Simulation summary

## Os4CeB4 [P4_2/nmc, no. 137]
PBE results
cell volume V (Z = 2): 218.5 Å³

## lithium metavanadate [C2/c, no. 15]
r2SCAN+rVV10 results
cell volume V (40 atoms): 396.8 Å³
volume per atom: 9.920 Å³

## In2Ga2P3As [I-4m2, no. 119]
PET-OMAD-S (machine-learned potential) results
cell volume V: 749.2 Å³
number of formula units Z: 4

## PtCo4Ti5 [P4/mmm, no. 123]
EAM (force field) results
remark: doubtful: it relaxed to a cell whose proportions differ from the given one's by over 8%
cell volume V: 145.5 Å³
number of formula units Z: 1

## AlGa2As3 [Imm2, no. 44]
HSEsol results
cell volume V (Z = 2): 268.6 Å³

## Li2In2SeS3 [C2]
PET-MAD-S 1.6 (machine-learned potential) results
cell volume V: 378.0 Å³
number of formula units Z: 2

## In2BP3O12 [P6_3/m, no. 176]
r2SCAN results
cell volume V: 454.7 Å³
number of formula units Z: 2

## CdSbO2F [P21/m]
LDA results
cell volume V: 149.5 Å³
number of atoms in the cell: 10

## SnSSe [P6_3mc, no. 186]
PBE+D3(BJ) results
cell volume V (Z = 2): 145.1 Å³

## FeMnY3Sb3O14 [R-3m, no. 166]
PBEsol results
cell volume V (hexagonal axes): 808.8 Å³
number of atoms in the cell: 66

## zinc blende copper monochloride
RPBE results
cell volume V: 171.5 Å³
number of formula units Z: 4
volume per atom: 21.44 Å³

## In4Nb2Ca [I4/mmm, no. 139]
HISS results
cell volume V: 308.1 Å³
number of formula units Z: 2